CaGa2O4 (Fd-3m); a calculation of effective masses (r2SCAN on HSE06's structure, without spin-orbit coupling); ⟨m_h*⟩: 5.26 mₑ; electron DOS mass: 0.32 mₑ; electron effective mass in the lightest direction: 0.32 mₑ; m*_e along the heaviest axis: 0.32 mₑ; energy separation to the next conduction band at the CBM: 2.93 eV; valence-band DOS effective mass: 13.63 mₑ
rhombohedral Ni2CrSbO6 (R3); r2SCAN+U, averaged at 300 K; ⟨m_h*⟩: 5.66 mₑ
tetragonal ordered Ga0.5Al0.5Sb (I-42d); a calculation of effective masses (r2SCAN on HSE06's structure, without spin-orbit coupling); ⟨m_h*⟩: 0.33 mₑ; electron DOS mass: 0.65 mₑ; electron effective mass in the lightest direction: 0.17 mₑ; m*_e along the heaviest axis: 0.18 mₑ; energy separation to the next conduction band at the CBM: 0.00 eV; valence-band DOS effective mass: 0.94 mₑ
rhombohedral AgCrTe2 (R3m); r2SCAN+rVV10, averaged at 300 K; ⟨m_h*⟩: 0.52 mₑ
orthorhombic zinc germanium arsenide (Pna2_1); r2SCAN+rVV10, averaged at 300 K; ⟨m_h*⟩: 0.40 mₑ; vs lab value: ZnGeAs2 (chalcopyrite, I-42d): hole mass = 0.4 m_e
monoclinic ordered In2Te0.5Se2.5 (Pm); r2SCAN+rVV10, averaged at 300 K; ⟨m_h*⟩: 1.409 mₑ
trigonal CdSiTeO6 (P312); a calculation of effective masses (r2SCAN on HSE06's structure, without spin-orbit coupling); ⟨m_h*⟩: 3.26 mₑ; electron DOS mass: 0.34 mₑ; electron effective mass in the lightest direction: 0.32 mₑ; m*_e along the heaviest axis: 0.41 mₑ; energy separation to the next conduction band at the CBM: 3.60 eV; valence-band DOS effective mass: 6.16 mₑ